Computed values

* Sn2SeS (space group Pmn2_1, No. 31): r²SCAN + SOC (remark: The undoped crystal's own electrons and holes change the coefficient by 10 μV/K or more up to 10¹⁸ per cm³ at 900 K, and the second set's often at heavier doping and lower temperature too. Those values hang on the gap, and on giving electrons and holes the same relaxation time. r2SCAN usually makes a gap too narrow. HSE06 gives these bands a gap of 1.01 eV) intrinsic carrier concentration at 600 K 1.2e+16 per cm³, intrinsic carrier concentration at 900 K 3.7e+17 per cm³